First-principles data

* Pd-Au-Sn compound Pd₃Au₂Sn₂ (C2/m, no. 12): DFT-r2SCAN 4d-projected local density of states at the Fermi level per eV per palladium atom 0.25, 5d-projected local density of states at the Fermi level per eV per gold atom 0.096, 5s-projected local density of states at the Fermi level per eV per tin atom 0.12, 5p-projected local density of states at the Fermi level per eV per tin atom 0.41
* film of ScIr₂ on GaP (001): r2SCAN with HSE06 band edges (remark: this method failed its lab check) barrier height ΦBn 0.94 eV, barrier height ΦBp 1.29 eV
* beryllium phosphide BeP₂ (C2/c, no. 15), hole-type charge carriers: r2SCAN with spin–orbit coupling (remark: The undoped crystal's own electrons and holes change the coefficient by 10 μV/K or more up to 10¹⁸ per cm³ at 900 K, and the second set's often at heavier doping and lower temperature too. Those values hang on the gap, and on giving electrons and holes the same relaxation time. r2SCAN usually makes a gap too narrow. HSE06 gives these bands a gap of 1.53 eV) absolute Seebeck coefficient S(T = 600 K) at doping level N = 1e+18 cm⁻³ 589 μV/K, absolute Seebeck coefficient S(T = 600 K) at doping level N = 1e+19 cm⁻³ 392 μV/K, absolute Seebeck coefficient S(T = 600 K) at doping level N = 1e+20 cm⁻³ 210 μV/K, absolute Seebeck coefficient S(T = 600 K) at doping level N = 1e+21 cm⁻³ 81 μV/K
* LaHICl (P6₃mc, no. 186), at a temperature of 300 K: r2SCAN+rVV10 cubic force at classical thermal amplitudes (% of harmonic) 20, four-phonon percentage of the total scattering rate of heat-carrying phonons 7, coherences' conductivity κC as a percentage of total lattice thermal conductivity 1
* Ag (111) deposited on OsO₂ (101): r2SCAN+rVV10 work of interfacial separation per unit area 1.32 J/m2, metal–substrate work of adhesion Wa (not exceeding 2σ_metal) 1.32 J/m2, contact angle 86 deg, interfacial distance 2.02 angstrom
* Ge₃S₂Cl₂ (C2/m, no. 12): r2SCAN+rVV10 intralayer electron effective mass 0.35 m0, electron DOS effective mass 0.33 m0, conduction band effective density of states Nc at 300 K 4.7e+18 per cm³, energy separation to the next conduction band 1.09 eV, hole mass 0.80 m0, in-plane mh* 0.78 m0
* MgHfPt2Sb2 (P-4m2): r2SCAN+rVV10 K0 126 GPa
* theta-Al₂O₃, Ga–vacancy defect pair (GaAl–VAl): DFT-HSE06 (remark: another spin is within 0.1 eV) μ_spin(q = 0) 3 Bohr magnetons